r2SCAN meta-GGA gives La<sub>2</sub>Mg<sub>3</sub>Ga<sub>2</sub> (C2/m) a hyperbolic spectral bandwidth Δ(ħω) of 0.00 eV and an average interband ε₂ between 800 and 2500 nm of 35.
r2SCAN meta-GGA predicts that Zn<sub>6</sub>Al (P4/nbm) has a hyperbolic spectral bandwidth Δ(ħω) of 0.00 eV and an average interband ε₂ between 800 and 2500 nm of 91.